[PBEsol] Hf2SiN3 (C2/m): volume of the unit cell (24 atoms) = 247.2 Å³
[HSE06+D3] rock salt lead monotelluride: volume of the unit cell = 260.9 Å³, number of formula units Z = 4
[MACE-MPA-0 (machine-learned potential)] Zn4NiPt5 (P4/mmm, tetragonal): volume of the unit cell = 143.0 Å³, number of atoms in the cell = 10, volume per atom = 14.30 Å³
[SevenNet-0 (machine-learned potential)] Mg2B (P-3m1, trigonal): volume of the unit cell = 97.94 Å³, number of atoms in the cell = 6
[PBEsol] PdPtTe2 (P-3m1): volume of the unit cell (Z = 1) = 85.81 Å³, volume per atom = 21.45 Å³
[r2SCAN] AgNa3F3Br (Pm-3m, cubic): volume of the unit cell = 135.9 Å³, number of atoms in the cell = 8
[r2SCAN] Heusler MnCo2Sb (Fm-3m, cubic): volume of the unit cell = 213.1 Å³, number of atoms in the cell = 16
[PBE+D3] Pd2EuSi2 (I4/mmm, tetragonal): volume of the unit cell = 172.7 Å³, number of atoms in the cell = 10
[MACE-MPA-0 (machine-learned potential)] CdHgSnSiBi4 (I-4): volume of the unit cell = 599.7 Å³, number of atoms in the cell = 16
[HSE06] Al3Ru (Cmcm, orthorhombic): volume of the unit cell (Z = 4) = 239.5 Å³
[r2SCAN+rVV10] Zn2SbBr (I-42d, tetragonal): volume of the unit cell = 444.5 Å³, number of formula units Z = 4
[r2SCAN+rVV10] C4H6N2O4 (P-1, triclinic): volume of the unit cell (Z = 2) = 273.9 Å³
[PBEsol] B27-titanium monoboride: volume of the unit cell = 83.22 Å³, number of atoms in the cell = 8, volume per atom = 10.40 Å³
[r2SCAN] WFeIr2 (I4/mmm): volume of the unit cell = 112.5 Å³, number of atoms in the cell = 8
[PBEsol] LuYO4 (C2/m, monoclinic): volume of the unit cell (Z = 4) = 295.2 Å³
[r2SCANh] BaPa2O6 (Pnma): volume of the unit cell (Z = 4) = 621.0 Å³